DFT results

Calculations on DyCu4Zn2 (I4/mmm) with r²SCAN (remark: 4f levels left out) yield a theoretical band gap of 0.00 eV.